Within SOGGA, Pd<sub>8</sub>AuSn<sub>2</sub> in C2/m, monoclinic is found to have a near-Fermi-level density of states (DOS, window half-width ≈ 0.4 eV) of 0.516 states/eV per atom.

Zn<sub>3</sub>CoN in P4/mmm, tetragonal (+1% strain applied along the [001] axis) was studied in GGA-PBEsol, where its mean atomic volume equals 12 Å³/atom.

Within r²SCAN, the (100) facet of TiNiCuIn in F-43m, cubic (half a layer of NiCu termination above TiIn) is found to have a γ<sub>surf</sub> of 2.1 J m-2.

Within r2SCAN+U+SOC, holes in layered LiCoO2 in R-3m is found to have a (S²σ/τ)_max at T = 300 K of 29 ×10¹⁰ W/(m K² s), a (S²σ/τ)_max at T = 600 K of 46 ×10¹⁰ W/(m K² s) and a (S²σ/τ)_max at T = 900 K of 55 ×10¹⁰ W/(m K² s).

Within optB86b-vdW, PoSe2 in C2/m (remark: doubtful: it relaxed to a cell whose proportions differ from the given one's by over 8%) is found to have a frequency of the lowest Γ-point optical mode (negative values denote imaginary frequencies) of 29.70 1/cm.

Within r²SCAN, Sc<sub>3</sub>CoPd<sub>2</sub> in P4/mmm, tetragonal is found to have a worst-axis ρ<sub>0λ</sub> of 46.8 ×10⁻¹⁶ Ω m².

Within r2SCAN+rVV10, a film of orthorhombic BaTiO<sub>3</sub>(100) on hexagonal MoS<sub>2</sub>(0001) is found to have an interfacial work of separation of 0.640 J m-2 and a shortest nearest-neighbor distance across the interface of 3.42 angstrom.

SrBi<sub>2</sub>O<sub>4</sub>(100) covered by Mg<sub>2</sub>Ge(110), fit 2 was studied in r2SCAN+rVV10 with HSE06 band edges, where its valence band discontinuity ΔE<sub>v</sub> (positive if higher in Mg<sub>2</sub>Ge) equals 2.94 eV and its conduction band discontinuity ΔE<sub>c</sub> (positive if higher in Mg<sub>2</sub>Ge) equals -0.168 eV.